Simulation summary

| Formula | Case | Method | Theoretical minimum vertical band gap [eV] | Elastic strain energy [meV per atom] | Average in-plane normal stress (+ tensile, − compressive) [GPa] |
|---|---|---|---|---|---|
| orthorhombic In2W3O12 | under biaxial strain of +3% in the (001) plane, other dimensions fixed | HSE06 | 5.840 | 12.94 | 3.785 |